Calculated properties

At the r²SCAN level, YRuRhGe2 (I-4m2) shows a unscreened plasma energy of free electrons of 4.74 eV, a least unscreened plasma energy over polarisations of 3.98 eV, a lowest plasmon of 15.29 eV, a sunlight absorbed by an opaque piece of 48 %, a daylight through a 10 nm film of 30 % and a width of hyperbolic range of 0.00 eV.

At the r²SCAN level, tetragonal NbRu₅Ti₄ (P4/mmm, no. 123) shows a unscreened plasma energy of free electrons of 3.93 eV, a least unscreened plasma energy over polarisations of 2.95 eV, a lowest plasmon of 10.93 eV, a sunlight absorbed by an opaque piece of 42 %, a daylight through a 10 nm film of 11 % and a width of hyperbolic range of 0.00 eV.

According to r²SCAN, tetragonal AuCNiSc₂ (P4/mmm, no. 123) has a unscreened plasma energy of free electrons of 4.53 eV, a least unscreened plasma energy over polarisations of 4.12 eV, a lowest plasmon of 12.04 eV, a sunlight absorbed by an opaque piece of 46 %, a daylight through a 10 nm film of 31 % and a width of hyperbolic range of 0.00 eV.

At the r²SCAN level, rhombohedral AuInRh₂Sc₄ (R-3m, no. 166) shows a unscreened plasma energy of free electrons of 4.93 eV, a least unscreened plasma energy over polarisations of 4.57 eV, a lowest plasmon of 12.37 eV, a plasmonic quality −ε1/ε2 at 633 nm of 0.04, a sunlight absorbed by an opaque piece of 42 % and a daylight through a 10 nm film of 49 %.

At the r²SCAN level, tetragonal AlPd₅Y (P4/mmm, no. 123) shows a unscreened plasma energy of free electrons of 4.22 eV, a least unscreened plasma energy over polarisations of 4.09 eV, a lowest plasmon of 8.89 eV, an interband onset of 0.32 eV, a sunlight absorbed by an opaque piece of 48 % and a daylight through a 10 nm film of 19 %.

At the r²SCAN level, monoclinic As₂Cu₂LaO₄Te₂ (C2/m, no. 12) shows a unscreened plasma energy of free electrons of 1.91 eV, a least unscreened plasma energy over polarisations of 0.10 eV, a lowest plasmon of 1.09 eV, a width of clear window above plasmon of 0.90 eV and a sunlight absorbed by an opaque piece of 69 %.

According to r²SCAN, orthorhombic Ag₂Au (Immm, no. 71) has a unscreened plasma energy of free electrons of 8.32 eV, a least unscreened plasma energy over polarisations of 7.99 eV, a plasmonic quality −ε1/ε2 at 633 nm of 6.5, a sunlight absorbed by an opaque piece of 14 %, a daylight through a 10 nm film of 60 % and a width of hyperbolic range of 0.00 eV.

According to r²SCAN, Y3MgPd3 (Cmcm) has a unscreened plasma energy of free electrons of 3.35 eV, a least unscreened plasma energy over polarisations of 2.12 eV, a lowest plasmon of 11.46 eV, a plasmonic quality −ε1/ε2 at 633 nm of 0.66, a sunlight absorbed by an opaque piece of 37 % and a daylight through a 10 nm film of 40 %.

According to r²SCAN, hexagonal Au₅Ca₃ (P-62m, no. 189) has a unscreened plasma energy of free electrons of 4.97 eV, a least unscreened plasma energy over polarisations of 4.81 eV, a lowest plasmon of 9.94 eV, a plasmonic quality −ε1/ε2 at 633 nm of 0.81, a sunlight absorbed by an opaque piece of 37 % and a daylight through a 10 nm film of 38 %.

At the r²SCAN level, tetragonal B₂La₃N₃Pd₂ (I4/mmm, no. 139) shows a unscreened plasma energy of free electrons of 4.03 eV, a least unscreened plasma energy over polarisations of 3.14 eV, a lowest plasmon of 11.30 eV, a sunlight absorbed by an opaque piece of 55 %, a daylight through a 10 nm film of 63 % and a width of hyperbolic range of 0.00 eV.

At the r²SCAN level, tetragonal ordered Cu₃Ga₀.₂₅Al₀.₇₅ (P4/mmm, no. 123) shows a unscreened plasma energy of free electrons of 8.58 eV, a lowest plasmon of 16.64 eV, a plasmonic quality −ε1/ε2 at 633 nm of 2.0, a sunlight absorbed by an opaque piece of 22 %, a daylight through a 10 nm film of 46 % and a width of hyperbolic range of 0.00 eV.

According to r²SCAN, orthorhombic CuSr₂Zn₃ (Fmmm, no. 69) has a unscreened plasma energy of free electrons of 5.39 eV, a least unscreened plasma energy over polarisations of 4.53 eV, a lowest plasmon of 10.39 eV, a plasmonic quality −ε1/ε2 at 633 nm of 1.8, a sunlight absorbed by an opaque piece of 27 % and a daylight through a 10 nm film of 47 %.

At the r²SCAN level, monoclinic Ir₂ScTa (Pm, no. 6) shows a unscreened plasma energy of free electrons of 4.61 eV, a least unscreened plasma energy over polarisations of 3.95 eV, a lowest plasmon of 14.16 eV, a sunlight absorbed by an opaque piece of 42 %, a daylight through a 10 nm film of 21 % and a width of hyperbolic range of 0.00 eV.

At the r2SCAN+rVV10 level, La4GeP2S (P2/m) shows a unscreened plasma energy of free electrons of 1.65 eV, a least unscreened plasma energy over polarisations of 1.36 eV, a lowest plasmon of 11.42 eV, a sunlight absorbed by an opaque piece of 65 %, a daylight through a 10 nm film of 51 % and a width of hyperbolic range of 0.00 eV.

At the r²SCAN level, cubic Pd₇Te (Fm-3m, no. 225) shows a unscreened plasma energy of free electrons of 2.72 eV, a lowest plasmon of 20.56 eV, a plasmonic quality −ε1/ε2 at 633 nm of 0.42, a sunlight absorbed by an opaque piece of 34 %, a daylight through a 10 nm film of 20 % and a mean interband ε2 from 800 to 2500 nm of 55.

According to r²SCAN, Li3Ga2 (R-3m) has a unscreened plasma energy of free electrons of 5.72 eV, a least unscreened plasma energy over polarisations of 5.33 eV, a lowest plasmon of 1.38 eV, a width of clear window above plasmon of 0.00 eV, a sunlight absorbed by an opaque piece of 45 % and a daylight through a 10 nm film of 23 %.

At the r²SCAN level, Ti5CO2N2 (R-3m) shows a unscreened plasma energy of free electrons of 5.36 eV, a least unscreened plasma energy over polarisations of 2.94 eV, a lowest plasmon of 12.10 eV, a plasmonic quality −ε1/ε2 at 633 nm of 2.0, a sunlight absorbed by an opaque piece of 26 % and a daylight through a 10 nm film of 54 %.

According to r2SCAN+rVV10, AcThTe6 (Amm2) has a unscreened plasma energy of free electrons of 5.52 eV, a least unscreened plasma energy over polarisations of 0.23 eV, a lowest plasmon of 15.60 eV, a sunlight absorbed by an opaque piece of 46 % and a width of hyperbolic range of 1.65 eV.

According to r²SCAN, monoclinic AgPd₃Te (P2₁/m, no. 11) has a unscreened plasma energy of free electrons of 4.00 eV, a least unscreened plasma energy over polarisations of 2.70 eV, a plasmonic quality −ε1/ε2 at 633 nm of 0.17, a sunlight absorbed by an opaque piece of 42 %, a daylight through a 10 nm film of 26 % and a width of hyperbolic range of 0.00 eV.

According to r²SCAN, tetragonal CuIn₅Sr (P4/mmm, no. 123) has a unscreened plasma energy of free electrons of 6.13 eV, a least unscreened plasma energy over polarisations of 5.56 eV, a lowest plasmon of 11.38 eV, a plasmonic quality −ε1/ε2 at 633 nm of 1.1, a sunlight absorbed by an opaque piece of 23 % and a daylight through a 10 nm film of 21 %.

According to r²SCAN, CeYP2 (R-3m) has a unscreened plasma energy of free electrons of 2.01 eV, a lowest plasmon of 11.12 eV, a sunlight absorbed by an opaque piece of 65 %, a daylight through a 10 nm film of 39 %, a width of hyperbolic range of 0.00 eV and a mean interband ε2 from 800 to 2500 nm of 4.3.

At the r²SCAN level, orthorhombic Ir₂La₃Si₂ (Cmcm, no. 63) shows a unscreened plasma energy of free electrons of 2.25 eV, a least unscreened plasma energy over polarisations of 1.74 eV, a lowest plasmon of 14.43 eV, a sunlight absorbed by an opaque piece of 47 %, a daylight through a 10 nm film of 30 % and a width of hyperbolic range of 0.00 eV.

At the r²SCAN level, tetragonal IrSi₃U (I4mm, no. 107) shows a unscreened plasma energy of free electrons of 2.23 eV, a lowest plasmon of 17.64 eV, a sunlight absorbed by an opaque piece of 47 %, a daylight through a 10 nm film of 21 % and a mean interband ε2 from 800 to 2500 nm of 34.

According to r²SCAN, monoclinic Al₂CoSi₂ (C2/m, no. 12) has a unscreened plasma energy of free electrons of 4.17 eV, a least unscreened plasma energy over polarisations of 3.29 eV, a lowest plasmon of 19.29 eV, a sunlight absorbed by an opaque piece of 45 %, a daylight through a 10 nm film of 18 % and a width of hyperbolic range of 0.00 eV.

According to r²SCAN, Mn2O2Se (I4/mmm) has a unscreened plasma energy of free electrons of 6.01 eV, a lowest plasmon of 3.94 eV, a width of clear window above plasmon of 0.00 eV, a plasmonic quality −ε1/ε2 at 633 nm of 3.4 and a sunlight absorbed by an opaque piece of 35 %.

According to r²SCAN, cubic AlY₇ (Fm-3m, no. 225) has a unscreened plasma energy of free electrons of 2.22 eV, a lowest plasmon of 11.78 eV, a plasmonic quality −ε1/ε2 at 633 nm of 0.70, a sunlight absorbed by an opaque piece of 38 %, a daylight through a 10 nm film of 35 % and a mean interband ε2 from 800 to 2500 nm of 46.

At the r2SCAN+rVV10 level, tetragonal AgBi₂In (P4/mmm, no. 123) shows a unscreened plasma energy of free electrons of 6.95 eV, a least unscreened plasma energy over polarisations of 6.02 eV, a lowest plasmon of 11.66 eV, a plasmonic quality −ε1/ε2 at 633 nm of 0.23, a sunlight absorbed by an opaque piece of 26 % and a daylight through a 10 nm film of 13 %.

According to r²SCAN, orthorhombic Ba₃In₄Sn₄ (Immm, no. 71) has a unscreened plasma energy of free electrons of 3.53 eV, a least unscreened plasma energy over polarisations of 3.00 eV, a lowest plasmon of 10.50 eV, a plasmonic quality −ε1/ε2 at 633 nm of 0.10, a sunlight absorbed by an opaque piece of 40 % and a daylight through a 10 nm film of 22 %.

According to r²SCAN, cubic AuHfPdZn (F-43m, no. 216) has a unscreened plasma energy of free electrons of 5.70 eV, a lowest plasmon of 12.67 eV, a plasmonic quality −ε1/ε2 at 633 nm of 1.1, a sunlight absorbed by an opaque piece of 35 %, a daylight through a 10 nm film of 55 % and a mean interband ε2 from 800 to 2500 nm of 41.

According to r²SCAN, hexagonal CrFe₃Sc₂ (P6₃/mmc, no. 194) has a unscreened plasma energy of free electrons of 3.09 eV, a lowest plasmon of 14.80 eV, a sunlight absorbed by an opaque piece of 41 %, a daylight through a 10 nm film of 23 %, a width of hyperbolic range of 0.00 eV and a mean interband ε2 from 800 to 2500 nm of 39.

At the r²SCAN level, orthorhombic CoSc₂Zr (Pnma, no. 62) shows a unscreened plasma energy of free electrons of 2.04 eV, a least unscreened plasma energy over polarisations of 1.76 eV, a lowest plasmon of 14.59 eV, a sunlight absorbed by an opaque piece of 44 %, a daylight through a 10 nm film of 22 % and a width of hyperbolic range of 0.00 eV.

According to r²SCAN, Hf2AlC (R-3m) has a unscreened plasma energy of free electrons of 4.28 eV, a least unscreened plasma energy over polarisations of 2.31 eV, a lowest plasmon of 17.77 eV, a sunlight absorbed by an opaque piece of 48 %, a daylight through a 10 nm film of 25 % and a width of hyperbolic range of 0.00 eV.